Computed values

## tantalum tungsten oxide Ta₁₂WO₃₃ (#5)
r2SCAN meta-GGA results
electron mass (along b): 0.43 m_e
electron mass (at 9° from the normal to the ab plane): 1.1 m_e
electron mass (at 9° from a): 1.9 m_e

## lithium lead titanium fluoride LiPbTiF₆ (#9)
r²SCAN+U results
electron mass (at 9° from [101]): 8.6 m_e
electron mass (along b): 25 m_e
electron mass (at 28° from [10−1]): 38 m_e

## Rb₂HgBr₃Cl (#71)
r²SCAN+rVV10 results
electron mass (along b): 0.44 m_e
electron mass (along a): 0.50 m_e
electron mass (along c): 0.84 m_e

## CsCmTe₄ (#125)
r²SCAN+rVV10 results
electron mass (in the ab plane): 0.55 m_e
electron mass (along c): 4.6 m_e

## rubidium iron tin bromide RbFe₂SnBr₈ (#1)
r²SCAN+U+rVV10 results
electron mass (along b): 7.9 m_e

## K₂Zn₂TeO₆ (#12)
r2SCAN meta-GGA results
electron mass (at 3° from a): 0.38 m_e
electron mass (along b): 0.39 m_e
electron mass (at 3° from the normal to the ab plane): 0.57 m_e

## PbCuCmSe3 (Cmcm)
r²SCAN+rVV10 results
electron mass (along b): 0.49 m_e
electron mass (along a): 0.56 m_e
electron mass (along c): 2.3 m_e

## strontium lanthanum copper oxide Sr₃LaCu₄O₈ (#26)
r2SCAN meta-GGA results
electron mass (along b): 0.78 m_e
electron mass (along c): 0.80 m_e
electron mass (along a): 2.2 m_e

## CsK₂BS₃ (#59)
r²SCAN+rVV10 results
electron mass (along c): 0.44 m_e
electron mass (along a): 0.54 m_e
electron mass (along b): 0.64 m_e

## lithium manganese scandium fluoride LiMnScF₆ (#163)
r²SCAN+U results
electron mass (in the ab plane): 11 m_e
electron mass (along c): 24 m_e

## Zr₄O₅N₂ (#108)
r2SCAN meta-GGA results
electron mass (in the ab plane): 0.80 m_e
electron mass (along c): 1.0 m_e

## Rb₂VBr₄Cl₂ (#139)
r²SCAN+U+rVV10 results
electron mass (in the ab plane): 3.8 m_e
electron mass (along c): 2.6 m_e

## Rb₂VO(P₂O₇) (#62)
r²SCAN+U results
electron mass (along c): 12 m_e
electron mass (along b): 14 m_e
electron mass (along a): 24 m_e

## ordered Ba₁.₅Sr₀.₅Si (#26)
r2SCAN meta-GGA results
electron mass (along c): 0.52 m_e
electron mass (along a): 0.55 m_e
electron mass (along b): 0.87 m_e

## Cu₃Ti(PO₄)₄ (#6)
r2SCAN meta-GGA results
electron mass (along b): 0.44 m_e
electron mass (along [101]): 4.2 m_e
electron mass (at 25° from a): 48 m_e

## Al₅P₃S₃ (#25)
r2SCAN meta-GGA results
electron mass (along a): 0.35 m_e
electron mass (along c): 0.43 m_e
electron mass (along b): 0.52 m_e